Crystal	Space group	Case	Functional	Remark	Result
monoclinic AgCuCrF6	#15	calculated at 300 K	r2SCAN+U	-	50% quantile of the κ_L-weighted phonon frequency distribution for a 100 nm grain size 50 cm^-1; 90% quantile of the κ_L-weighted phonon frequency distribution for a 100 nm grain size 207 cm^-1
amorphous Ga29Te59S12	-	-	r2SCAN+rVV10	a learned potential made the glass	ρ 5.111 g/cm^3; modulus of elasticity 24.224 GPa; average coordination number 2.930; bond length averaged over all bonds 2.618 Å; formation energy per atom (E_form) -0.263 eV per atom
amorphous 75SiO2–15.6Ta2O5–9.4La2O3 (mol%)	-	-	r2SCAN	a learned potential made the glass	formation energy per atom (ΔE_f) -3.046 eV per atom
monoclinic Ag2GeF8	#12	-	r2SCAN+rVV10	without LO-TO splitting	highest Γ-point phonon frequency 633 cm^-1
spinel magnesium scandium selenide	#227	N substituting for Se (N_Se)	HSE06	further charges may be stable	(+1/-1) transition level above the valence band 0.16 eV; (+1/-1) transition level below the conduction band 1.87 eV
cubic Ba2ScCmO6	#225	-	r2SCAN	-	number of 5p electrons per barium atom in filled states 5.9; Ba 5p-band center vs. E_F (occupied states) -11.65 eV; number of 3d electrons per scandium atom in filled states 1.2; Sc 3d-band center vs. E_F (occupied states) -3.21 eV; number of electrons in occupied 6d states per curium atom 1.6; centre of gravity of the filled curium 6d states with respect to the Fermi energy -3.49 eV
LiMg2AlSe4	I-42m	-	HSE06	-	calculated smallest valence-to-conduction band separation at the same k-point 3.83 eV; calculated band gap including spin-orbit coupling 3.72 eV; mass density 3.32 g/cm^3; decomposition energy ΔE_d (compound minus competing phases) 5 meV atom⁻¹
orthorhombic cadmium germanium nitride	#33	-	r2SCAN	-	atomic volume 13 Å³ per atom
hexagonal TlNiF3	P63/mmc	-	r2SCAN+U	-	electron DOS effective mass 2.3 mₑ; effective density of states for electrons at T = 300 K 8.9e+19 per cm³; energy separation to the next conduction band of the same spin 0.00 eV; separation between the spin-up and spin-down conduction band minima 0.04 eV; m_h 3.8 mₑ; m*_DOS,h 8.5 mₑ
triclinic BaY2Si2O7F2	#2	-	r2SCAN	-	electron Fröhlich parameter α_e 3.43; electron-polaron binding energy E_b 210 meV; electron polaron mass 1.9 mₑ; Fröhlich α (holes) 12.3; mean energy of the longitudinal polar phonons 58 meV
cubic BaSrAuAs	#216	-	r2SCAN+rVV10 and r2SCAN	signs depend on the cell's orientation	piezoelectric charge constant (d14) -5.2 pC/N
tetragonal Sr2AgAu3Zn4	#115	-	r2SCAN	-	ΔH_f -0.5 eV per atom